1. Ti4CoBi2 in #140: DFT (r2SCAN) unit cell volume (28 atoms) 542.6 Å³
2. Sc2Ir3Ga in #65: DFT (r2SCAN) unit cell volume 186.6 Å³, number of atoms in the cell 12
3. Ge2SbInS5 in P3m1: rVV10 unit cell volume 414.3 Å³, number of atoms in the cell 18
4. GaBiO4 in #65: WC unit cell volume (12 atoms) 145.9 Å³
5. Ta7Ru in I4/mmm: vdW-DF-cx unit cell volume 273.4 Å³, number of formula units Z 2, volume per atom 17.09 Å³
6. LuAu4In in #65: HSE03 unit cell volume (Z = 2) 232.3 Å³
7. calcium pyroniobate in #12: SevenNet-0 (machine-learned potential) unit cell volume 366.9 Å³, number of formula units Z 2
8. K2FeGeSi2O9 in P-1: r2SCAN+U unit cell volume (Z = 2) 383.1 Å³
9. NbNi2 in #71: AM05 unit cell volume 75.41 Å³, number of atoms in the cell 6
10. ZrIr2Ni in #123: DFT (PBEsol) unit cell volume 57.84 Å³, number of formula units Z 1
11. BaCaS2 in #123: DFT (r2SCAN) unit cell volume 114.9 Å³, number of formula units Z 1
12. Cd2Hg3Se5 in #160: DFT (PBEsol) unit cell volume (hexagonal axes) 856.6 Å³, number of formula units Z 3
13. Y2MgIr4Ge3 in #115: DFT (r2SCAN) unit cell volume (Z = 1) 179.6 Å³
14. C5H5ClIN in #11: PET-MAD-S 1.6+D3(BJ) (machine-learned potential) unit cell volume (26 atoms) 365.4 Å³
15. Hf2IrAl8 in P4/mmm: DFT (r2SCAN) unit cell volume 185.0 Å³, number of formula units Z 1
16. AlNbC2 in #166: MACE-MPA-0 (machine-learned potential) unit cell volume (hexagonal axes) 129.2 Å³, number of atoms in the cell 12